r²SCAN gives FeCN₂ in R3̄m a volume of the conventional unit cell (hexagonal axes, Z = 3) of 122.9 Å³. r²SCAN gives HfNi₄Pt intermetallic in F4̄3m a volume of the conventional unit cell of 301.7 Å³ and a number of atoms in the cell of 24. r²SCAN+rVV10 predicts that Li₄RuH₄F in P1̄ has a volume of the conventional unit cell (Z = 1) of 97.60 Å³ and a volume per atom of 9.760 Å³. HSE predicts that Hf2W3Pt in R-3m has a volume of the conventional unit cell (hexagonal axes, 18 atoms) of 320.6 Å³. r²SCAN predicts that LaNiIn intermetallic in P6̄2m has a volume of the conventional unit cell (9 atoms) of 201.2 Å³. PET-OMAD-S (machine-learned potential) gives Cu₄ZnHgSi₂Se₈ in C2 a volume of the conventional unit cell of 685.6 Å³ and a number of formula units Z of 2. r²SCAN gives the cadmium sulfide CdS in P6₃mc a volume of the conventional unit cell (16 atoms) of 406.2 Å³. EAM (force field) predicts that PdNi₂Al intermetallic in P4/mmm has a volume of the conventional unit cell of 54.15 Å³ and a number of atoms in the cell of 4. r²SCAN predicts that VCo₁₅Ni₄ intermetallic in P4/mmm has a volume of the conventional unit cell (20 atoms) of 215.6 Å³. AM05 predicts that HfRhGa in P-62m has a volume of the conventional unit cell (Z = 3) of 145.0 Å³. GGA-PBE gives Ru4GeSi3 in R3 a volume of the conventional unit cell (hexagonal axes) of 328.7 Å³, a number of formula units Z of 3 and a volume per atom of 13.69 Å³. r²SCAN+rVV10 predicts that ThAsSe in P4/nmm has a volume of the conventional unit cell of 144.7 Å³ and a number of atoms in the cell of 6. optPBE-vdW gives TiAlCu₂ intermetallic in P4/nmm a volume of the conventional unit cell of 112.7 Å³ and a number of atoms in the cell of 8. r²SCAN gives CaYB₂Se₆ in R3̄ a volume of the conventional unit cell (hexagonal axes, Z = 3) of 789.5 Å³. rev-vdW-DF2 predicts that AsNS2Cl6 in Immm has a volume of the conventional unit cell of 476.0 Å³, a number of formula units Z of 2 and a volume per atom of 23.80 Å³. r²SCAN gives Na2CdS2 in Ibam a volume of the conventional unit cell (Z = 4) of 473.0 Å³. r²SCAN+rVV10 predicts that Mg₃SbAs in R3m has a volume of the conventional unit cell (hexagonal axes) of 394.9 Å³ and a number of formula units Z of 3. r²SCAN predicts that the radium osmium oxide Ra₂OsO₄ in I4/mmm has a volume of the conventional unit cell of 229.5 Å³, a number of formula units Z of 2 and a volume per atom of 16.39 Å³. GGA-PBEsol gives ZrCuAl in P-6m2 a volume of the conventional unit cell (Z = 2) of 99.02 Å³. r²SCAN+rVV10 gives Sr(N3)2 in C2/m a volume of the conventional unit cell (14 atoms) of 208.0 Å³. PBEsol+U predicts that TaBiV2O10 in Amm2 has a volume of the conventional unit cell of 442.9 Å³ and a number of atoms in the cell of 28. PET-OMAD-S (machine-learned potential) gives Ta₂Nb₂AsBi₃ in C2 a volume of the conventional unit cell of 337.5 Å³, a number of atoms in the cell of 16 and a volume per atom of 21.09 Å³. r²SCAN gives Th₄Pa₃Re₃ intermetallic in P6₃mc a volume of the conventional unit cell (Z = 2) of 516.6 Å³. GGA-PBE gives BaOs4P12 in Im-3 a volume of the conventional unit cell (34 atoms) of 546.7 Å³.